DFT results

Formula	Space group	Theory	Result
CoTaSc2	Imm2, #44	DFT (PBEsol)	unit cell volume 140.8 Å³; number of atoms in the cell 8; volume per atom 17.61 Å³
AgScCa2O4	P4/mmm, #123	MACE-MPA-0+D3(BJ) (machine-learned potential)	unit-cell volume (Z = 1) 128.8 Å³